We ran r2SCAN meta-GGA on tetragonal LuWO4 (I4_1/a) and found that its volume of the unit cell (Z = 4) is 288.6 Å³.
We ran r2SCAN+rVV10 on rhombohedral Ge4TeSe3 (R-3m) and found that its cell volume V (hexagonal axes) is 1200 Å³, its number of formula units Z is 6 and its volume per atom is 25.01 Å³.
We ran r2SCAN0 on rhombohedral Cs2Y3BO4N2 (R-3m) and found that its unit-cell volume (hexagonal axes, 36 atoms) is 606.6 Å³ and its volume per atom is 16.85 Å³.
We ran GGA-PBE on SiO2 (P6222) and found that its cell volume V is 126.2 Å³ and its number of atoms in the cell is 9.
When cubic Ti4O3N (Pm-3m) is calculated with r2SCAN meta-GGA, the conventional cell volume (Z = 1) is 77.44 Å³.
We ran DFT-LDA on L12 MnPt3 (Pm-3m) and found that its unit cell volume is 56.72 Å³ and its number of atoms in the cell is 4.
When 2H-CuGaO2 (P63/mmc) is calculated with vdW-DF2, the unit cell volume (8 atoms) is 99.14 Å³ and the volume per atom is 12.39 Å³.
We ran r2SCANh on triclinic Cu12Cd6Sb2Si5Te11S12 (P1) and found that its unit cell volume (48 atoms) is 1131 Å³.
We ran MACE-MPA-0 (machine-learned potential) on monoclinic Sn2Pb4Se3Te3 (Cm) and found that its volume of the unit cell is 774.6 Å³ and its number of formula units Z is 2.
When hexagonal Mg4AlGaO7 (P6_3/mmc) is calculated with SevenNet-0 (machine-learned potential), the unit-cell volume is 293.9 Å³ and the number of atoms in the cell is 26.
We ran HSE06 hybrid DFT on monoclinic Na2TlInBr4 (P2/m) and found that its cell volume V is 258.3 Å³ and its number of formula units Z is 1.
When tetragonal SrYAu2 (P4/mmm) is calculated with r2SCAN meta-GGA, the unit cell volume (Z = 1) is 101.3 Å³ and the volume per atom is 25.33 Å³.
We ran r2SCAN meta-GGA on rhombohedral ZnAl4 (R-3m) and found that its volume of the unit cell (hexagonal axes, Z = 6) is 469.2 Å³.
We ran GGA-PBE on trigonal K2PdC2 (P-3m1) and found that its unit-cell volume (5 atoms) is 122.1 Å³ and its volume per atom is 24.43 Å³.
When cubic TaCo4Cu (F-43m) is calculated with SevenNet-l3i5 (machine-learned potential), the cell volume V is 293.7 Å³ and the number of atoms in the cell is 24.
We ran BEEF-vdW on cubic Ra2YAsO6 (Fm-3m) and found that its volume of the conventional unit cell is 592.5 Å³, its number of atoms in the cell is 40 and its volume per atom is 14.81 Å³.
When tetragonal Sc2Ti2CdSb (I4mm) is calculated with GGA-PBEsol, the cell volume V is 245.9 Å³ and the number of atoms in the cell is 12.
We ran r2SCAN meta-GGA on Ba2Sc6Te9 (P-62m) and found that its unit-cell volume (Z = 1) is 540.8 Å³.
We ran r2SCAN-L on tetragonal TlSe (I4/mcm) and found that its unit cell volume is 474.9 Å³, its number of atoms in the cell is 16 and its volume per atom is 29.68 Å³.
We ran DFT-LDA on orthorhombic BaZn (Cmcm) and found that its unit-cell volume (Z = 4) is 240.9 Å³.
When zinc-blende AlP is calculated with PBE+D3(BJ), the volume of the unit cell is 162.3 Å³ and the number of formula units Z is 4.
When monoclinic Pb5ZnTe6 (C2/m) is calculated with r2SCAN meta-GGA, the unit-cell volume is 793.8 Å³ and the number of formula units Z is 2.
We ran r2SCAN meta-GGA on rhombohedral Y2ScNi2 (R-3) and found that its volume of the unit cell (hexagonal axes, 45 atoms) is 946.8 Å³.
When monoclinic SrMn5Cl12 (C2/m) is calculated with r2SCAN+U+rVV10, the unit cell volume is 866.9 Å³, the number of atoms in the cell is 36 and the volume per atom is 24.08 Å³.